Crystal	Space group	Functional	Calculated VBM–CBM gap [eV]
rhombohedral SnMn4S8	R-3m	r2SCAN meta-GGA	0.00
orthorhombic In3Pt2TiY2	Amm2	r2SCAN meta-GGA	0.00
PbWSiN4	P63	r2SCAN meta-GGA	2.67
monoclinic ReK3Cl7	Cm	r2SCAN+rVV10	2.04